Computed values

| formula | symmetry | case | method | result |
|---|---|---|---|---|
| Sn4(C2O4)(PO4)2 | P2_1/c, monoclinic | O 1s XPS peak | HSE06 | EB measured from E_VBM 529.39 eV |
| antiperovskite Ca3SnO | - | O 1s XPS peak | HSE06 | EB measured from E_VBM 529.64 eV |
| ordered Ga0.875Al0.125Sb | F-43m, cubic | Sb 3d5/2 XPS peak | HSE06 | EB measured from E_VBM 524.96 eV |
| Ga3AlO6 | P-1 | O 1s core level | HSE06 | EB measured from E_VBM 527.24 eV |
| Ba2Bi2O5 | P2_1/c, monoclinic | Ba 3d5/2 XPS peak | HSE06 | EB measured from E_VBM 774.11 eV |
| Ni4Nb2O9 | Pbcn, orthorhombic | Nb 3d XPS peak, reference: niobium, in space group 229 | r2SCAN | EB measured from E_VBM 205.35 eV; chemical shift of the core level 3.05 eV; initial-state contribution to the binding energy shift 1.64 eV; final-state contribution to the CLS 1.41 eV |
| tetraboron carbide | Cm, monoclinic | C 1s XPS peak | HSE06 | EB measured from E_VBM 281.72 eV |
| ordered GaAs0.25P0.75 | P-43m, cubic | Ga 2p XPS peak, reference: gallium, in space group 64 | r2SCAN | EB measured from E_VBM 1116.53 eV; chemical shift of the core level 0.13 eV; initial-state contribution to the binding energy shift -0.50 eV; final-state contribution to the CLS 0.63 eV |
| orthorhombic perovskite scandium orthoaluminate | - | Sc 2p3/2 XPS peak | HSE06 | EB measured from E_VBM 398.13 eV |
| Zn2SiO5 | Imm2, orthorhombic | O 1s XPS peak | HSE06 | EB measured from E_VBM 529.03 eV |
| tungstia | Pbcm, orthorhombic | O 1s XPS peak | HSE06 | EB measured from E_VBM 526.97 eV |
| MgIn2GeN4 | I-42m, tetragonal | N 1s XPS peak, reference: TiN, in space group 225 | r2SCAN | EB measured from E_VBM 395.16 eV; chemical shift of the core level -2.01 eV; initial-state contribution to the binding energy shift -2.59 eV; final-state contribution to the CLS 0.58 eV |
| pyrochlore gadolinium stannate | - | Sn 3d5/2 XPS peak | HSE06 | EB measured from E_VBM 480.68 eV |
| lanthanum yttriate | Ibca, orthorhombic | Y 3d5/2 XPS peak | HSE06 | EB measured from E_VBM 153.15 eV |
| Zr3SnO8 | P-43m | Sn 3d5/2 core level | HSE06 | EB measured from E_VBM 480.92 eV |
| ordered Ga0.5Al1.5O3 | P-1, triclinic | O 1s XPS peak, reference: IrO2, in space group 136 | r2SCAN | EB measured from E_VBM 529.10 eV; chemical shift of the core level -0.90 eV; initial-state contribution to the binding energy shift -3.49 eV; final-state contribution to the CLS 2.59 eV |
| Mg2PN3 | Cmc21 | N 1s core level, reference: TiN, in space group 225 | r2SCAN | EB measured from E_VBM 395.96 eV; chemical shift of the core level -1.21 eV; initial-state contribution to the binding energy shift -2.87 eV; final-state contribution to the CLS 1.66 eV |
| BaY2S4 | Pnma | S 2p core level, reference: 2H-TaS2, in space group 194 | r2SCAN | EB measured from E_VBM 160.02 eV; chemical shift of the core level -0.79 eV; initial-state contribution to the binding energy shift -1.62 eV; final-state contribution to the CLS 0.83 eV |
| strontium tin oxide | Imma, orthorhombic | Sr 3d XPS peak, reference: strontium, in space group 225 | r2SCAN | EB measured from E_VBM 131.20 eV; chemical shift of the core level -3.00 eV; initial-state contribution to the binding energy shift -4.75 eV; final-state contribution to the CLS 1.75 eV |
| CaTa4O11 | P6_322, hexagonal | Ta 4f XPS peak, reference: tantalum, in space group 229 | r2SCAN | EB measured from E_VBM 23.53 eV; chemical shift of the core level 1.93 eV; initial-state contribution to the binding energy shift 0.15 eV; final-state contribution to the CLS 1.78 eV |
| Sc6WO12 | R-3 | O 1s core level, reference: IrO2, in space group 136 | r2SCAN | EB measured from E_VBM 527.65 eV; chemical shift of the core level -2.35 eV; initial-state contribution to the binding energy shift -3.79 eV; final-state contribution to the CLS 1.44 eV |
| BaNb2O6 | Pbam | Nb 3d core level, reference: niobium, in space group 229 | r2SCAN | EB measured from E_VBM 204.87 eV; chemical shift of the core level 2.57 eV; initial-state contribution to the binding energy shift 0.80 eV; final-state contribution to the CLS 1.78 eV |
| ottemannite ditin trisulfide | Pnma, orthorhombic | S 2p XPS peak, reference: 2H-TaS2, in space group 194 | r2SCAN | EB measured from E_VBM 161.11 eV; chemical shift of the core level 0.30 eV; initial-state contribution to the binding energy shift 0.14 eV; final-state contribution to the CLS 0.16 eV |
| Cd3ZnTe4 | P-43m | Te 3d5/2 core level | HSE06 | EB measured from E_VBM 568.89 eV |
| γ-YPS | - | Si 2p XPS peak, reference: silicon, in space group 227 | r2SCAN | EB measured from E_VBM 99.30 eV; chemical shift of the core level 0.51 eV; initial-state contribution to the binding energy shift -1.72 eV; final-state contribution to the CLS 2.23 eV |
| alpha-molybdic anhydride | Pnma, orthorhombic | Mo 3d5/2 XPS peak | HSE06 | EB measured from E_VBM 228.81 eV |
| CdInPS | R3m, rhombohedral | S 2p XPS peak, reference: 2H-TaS2, in space group 194 | r2SCAN | EB measured from E_VBM 161.07 eV; chemical shift of the core level 0.26 eV; initial-state contribution to the binding energy shift -0.15 eV; final-state contribution to the CLS 0.42 eV |
| Y3GaO6 | Cmc2_1, orthorhombic | Y 3d XPS peak, reference: yttrium, in space group 194 | r2SCAN | EB measured from E_VBM 154.91 eV; chemical shift of the core level -0.89 eV; initial-state contribution to the binding energy shift -3.34 eV; final-state contribution to the CLS 2.44 eV |
| TlPt2Se3 | P-3m1, trigonal | Tl 4f XPS peak, reference: thallium, in space group 194 | r2SCAN | EB measured from E_VBM 117.70 eV; chemical shift of the core level -0.10 eV; initial-state contribution to the binding energy shift -0.75 eV; final-state contribution to the CLS 0.65 eV |
| SrV3O7 | Pnma, orthorhombic | O 1s XPS peak | HSE06 | EB measured from E_VBM 528.26 eV |
| Tl3ThBr7 | Cm, monoclinic | Th 4f XPS peak, reference: thorium, in space group 225 | r2SCAN | EB measured from E_VBM 333.56 eV; chemical shift of the core level 0.46 eV; initial-state contribution to the binding energy shift -0.82 eV; final-state contribution to the CLS 1.28 eV |
| Ba2LaNbO6 | C2/m, monoclinic | Nb 3d XPS peak, reference: niobium, in space group 229 | r2SCAN | EB measured from E_VBM 204.61 eV; chemical shift of the core level 2.31 eV; initial-state contribution to the binding energy shift 0.46 eV; final-state contribution to the CLS 1.85 eV |